First-principles data

r2SCAN+rVV10 predicts that SrGeS$_{3}$ [No. 12] has a mean Bader basin volume (Sr) of 19.6 Å³, a mean Bader basin volume (Ge) of 12.7 Å³ and a mean Bader basin volume (S) of 29.3 Å³.

DFT (r2SCAN) predicts that Sr$_{2}$CaMg intermetallic [No. 44] has a mean Bader basin volume (Sr) of 31.4 Å³, a mean Bader basin volume (Ca) of 42.9 Å³ and a mean Bader basin volume (Mg) of 69.1 Å³.

r2SCAN+rVV10 gives Ag2CdSiTe3Se [Cm] a mean Bader basin volume (Ag) of 24.4 Å³, a mean Bader basin volume (Cd) of 24.3 Å³, a mean Bader basin volume (Si) of 14.7 Å³, a mean Bader basin volume (Te) of 38.6 Å³ and a mean Bader basin volume (Se) of 31.9 Å³.

r2SCAN+rVV10 predicts that C$_{10}$H$_{9}$Cl$_{2}$NO$_{3}$ [No. 2] has a mean Bader basin volume (C) of 8.6 Å³, a mean Bader basin volume (H) of 5.2 Å³, a mean Bader basin volume (O) of 17.2 Å³, a mean Bader basin volume (N) of 14.2 Å³ and a mean Bader basin volume (Cl) of 29.3 Å³.

r2SCAN+U gives LiNiCo2F8 [Cmmm] a mean Bader basin volume (Li) of 3.0 Å³, a mean Bader basin volume (Ni) of 8.7 Å³, a mean Bader basin volume (Co) of 8.1 Å³ and a mean Bader basin volume (F) of 12.9 Å³.

r2SCAN+rVV10 predicts that Y$_{2}$ZnBi$_{4}$ intermetallic [No. 115] has a mean Bader basin volume (Y) of 17.8 Å³, a mean Bader basin volume (Zn) of 18.6 Å³ and a mean Bader basin volume (Bi) of 35.5 Å³.

DFT (r2SCAN) gives La$_{2}$MnO$_{2}$Se$_{2}$ [No. 115] a mean Bader basin volume (La) of 19.8 Å³, a mean Bader basin volume (Mn) of 15.0 Å³, a mean Bader basin volume (O) of 13.2 Å³ and a mean Bader basin volume (Se) of 34.2 Å³.

DFT (r2SCAN) predicts that HfFeSi$_{2}$ (hafnium iron silicide) [No. 71] has a mean Bader basin volume (Hf) of 13.0 Å³, a mean Bader basin volume (Fe) of 11.9 Å³ and a mean Bader basin volume (Si) of 15.4 Å³.

DFT (r2SCAN) predicts that BaSr2AlO4F [I4/mcm] has a mean Bader basin volume (Ba) of 22.6 Å³, a mean Bader basin volume (Sr) of 15.7 Å³, a mean Bader basin volume (Al) of 3.6 Å³, a mean Bader basin volume (O) of 15.8 Å³ and a mean Bader basin volume (F) of 12.8 Å³.

DFT (r2SCAN) predicts that CsNa(NO$_{3}$)$_{2}$ [No. 15] has a mean Bader basin volume (Cs) of 34.9 Å³, a mean Bader basin volume (Na) of 8.8 Å³, a mean Bader basin volume (N) of 5.9 Å³ and a mean Bader basin volume (O) of 16.9 Å³.

DFT (r2SCAN) predicts that Ba$_{5}$Pt$_{2}$Zn$_{5}$ intermetallic [No. 12] has a mean Bader basin volume (Ba) of 30.9 Å³, a mean Bader basin volume (Pt) of 32.0 Å³ and a mean Bader basin volume (Zn) of 31.3 Å³.

r2SCAN+rVV10 predicts that Ba7Ga4Sb9 [Pmmn] has a mean Bader basin volume (Ba) of 30.2 Å³, a mean Bader basin volume (Ga) of 19.8 Å³ and a mean Bader basin volume (Sb) of 45.6 Å³.